Calculated properties

Compound	Symmetry	System	Functional	Result
WPt2	Immm	+3% biaxial strain in the (001) plane	EAM (force field)	lowest zone-center optical phonon frequency (negative if imaginary) 35.86 cm-1
Al3InN6Sc2	P-3m1	-	DFT-r2SCAN	lowest zone-center optical phonon frequency (negative if imaginary) 97.37 cm-1; lattice thermal conductivity at 300 K, averaged over x, y and z 12.66 W/(m·K); κ_L (⊥ c, 300 K) 13.60 W/(m·K); lattice thermal conductivity parallel to c (300 K) 10.79 W/(m·K); isotopically pure lattice thermal conductivity κ_pure at 300 K, averaged over x, y and z 12.67 W/(m·K)
Hg6S2Se5Zn	R3m	-	DFT-PBEsol	lowest zone-center optical phonon frequency (negative if imaginary) 14.50 cm-1
Cl6Mn2Sr	P-31m	-	DFT-r2SCAN	lowest zone-center optical phonon frequency (negative if imaginary) 61.38 cm-1
AuInSn	F-43m	-	DFT-PBEsol	lowest zone-center optical phonon frequency (negative if imaginary) 114.0 cm-1; electron-phonon coupling strength λ 0.436; electronic mean free path ℓ at 300 K 11.53 nm
CrRh	P4/mmm	-	HSE12	lowest zone-center optical phonon frequency (negative if imaginary) 165.5 cm-1
ordered In0.4Ga0.6P0.6As0.4	R3m	(11-20) plane strained biaxially by +1.5%	DFT-r2SCAN	lowest zone-center optical phonon frequency (negative if imaginary) 40.34 cm-1
As4MoTaW2	Pmm2	-	DFT-PBEsol	lowest zone-center optical phonon frequency (negative if imaginary) 74.06 cm-1; electron-phonon coupling strength λ 0.322; electronic mean free path ℓ at 300 K 6.241 nm